{"formula": "Al4 Cu3 Pd1 Y2", "sg": "P-4m2", "xc": "r2SCAN", "reflectance (450 nm) [%]": 41, "reflectance (550 nm) [%]": 54, "reflectance (633 nm) [%]": 68, "reflectance (650 nm) [%]": 69}
{"formula": "Ni2 Rh1 Sc3", "sg": "P4/mmm", "xc": "r2SCAN", "reflectance (450 nm) [%]": 33, "reflectance (550 nm) [%]": 35, "reflectance (633 nm) [%]": 47, "reflectance (650 nm) [%]": 51}